Crystal, Space group, Theory, Result
vacancy-ordered double perovskite Cs2PtCl6, Fm-3m, MACE-MPA-0 (machine-learned potential), unit cell volume 1224 Å³; number of atoms in the cell 36
Ti2AlN, "R3m, #160", r2SCAN meta-GGA, "unit cell volume (hexagonal axes, Z = 3) 156.9 Å³; volume per atom 13.07 Å³"
Pt2GeBi3, "Pm, #6", r2SCAN+rVV10, unit cell volume (Z = 1) 145.5 Å³
ordered In0.5Ga0.5Te, "P63mc, #186", SevenNet-0+D3(BJ) (machine-learned potential), unit cell volume (8 atoms) 262.3 Å³